Simulation summary

Calculations on the 151Eu Mössbauer parameters of Eu<sub>3</sub>BeO<sub>5</sub> (Pnma, orthorhombic) with r²SCAN yield a mean IS (vs. EuF<sub>3</sub>) of -3.1 mm/s.